Simulation summary

## AsAuO4 (C2/c), Si at the As position
hybrid DFT (HSE06) results
remark: further charges may be stable
(−1/0) defect level above the top of the valence band: 1.20 eV
(−1/0) defect level below the bottom of the conduction band: 2.52 eV

## Al3As4In (P-43m), Al-site vacancy
r2SCAN with HSE06 band edges results
(−3/−2) defect level above the top of the valence band: 1.28 eV
(−3/−2) defect level below the bottom of the conduction band: 0.90 eV

## As2CaO6 (P-31m), interstitial As
hybrid DFT (HSE06) results
(+3/+5) defect level above the top of the valence band: 1.96 eV
(+3/+5) defect level below the bottom of the conduction band: 3.75 eV
(+1/+3) defect level above the top of the valence band: 2.66 eV
(+1/+3) defect level below the bottom of the conduction band: 3.05 eV
(0/+1) defect level above the top of the valence band: 4.79 eV
(0/+1) defect level below the bottom of the conduction band: 0.92 eV

## Ca3Al3NbSi2O14 (P321), P on Si's site
r2SCAN with HSE06 band edges results
(0/+1) defect level above the top of the valence band: 4.38 eV
(0/+1) defect level below the bottom of the conduction band: 1.21 eV

## Ga2S2Te (Cc), H at an interstitial site
DD-RSH-CAM results
(−1/+1) defect level above the top of the valence band: 1.91 eV
(−1/+1) defect level below the bottom of the conduction band: 0.99 eV

## 2H-tin(IV) sulfide, Ga at the Sn position
r2SCAN+rVV10 with HSE06 band edges results
(−1/0) defect level above the top of the valence band: 0.79 eV
(−1/0) defect level below the bottom of the conduction band: 1.52 eV

## AlO6ScTe (P-31c), O-site vacancy
r2SCAN with HSE06 band edges results
remark: further charges may be stable
(+1/+2) defect level above the top of the valence band: 2.08 eV
(+1/+2) defect level below the bottom of the conduction band: 3.22 eV
(0/+1) defect level above the top of the valence band: 2.23 eV
(0/+1) defect level below the bottom of the conduction band: 3.06 eV

## alpha-quartz silicon dioxide, pair made of H at an interstitial site and a Si-site vacancy
DFT (r2SCAN) results
remark: v_Si–H_i(-1) may not be converged
(−1/0) defect level above the top of the valence band: 2.41 eV
(−2/−1) defect level above the top of the valence band: 3.41 eV

## HgCd2S3 (Cmc21), Li on Hg's site
hybrid DFT (HSE06) results
(−1/+1) defect level above the top of the valence band: 0.24 eV
(−1/+1) defect level below the bottom of the conduction band: 1.38 eV

## cuprite (dicopper oxide), oxygen–copper divacancy
hybrid DFT (HSE06) results
(−1/0) defect level above the top of the valence band: 0.52 eV
(−1/0) defect level below the bottom of the conduction band: 1.52 eV

## O6Sc3Y (Ia-3), O-site vacancy
DD-RSH-CAM results
remark: further charges may be stable
(+1/+2) defect level above the top of the valence band: 4.19 eV
(+1/+2) defect level below the bottom of the conduction band: 2.88 eV
(0/+1) defect level above the top of the valence band: 5.06 eV
(0/+1) defect level below the bottom of the conduction band: 2.00 eV

## CuLaSe2 (P2_1/c), N at the Se position, site 4e at 0.09 0.72 0.5
r2SCAN with HSE06 band edges results
(−1/0) defect level above the top of the valence band: 0.02 eV
(−1/0) defect level below the bottom of the conduction band: 1.71 eV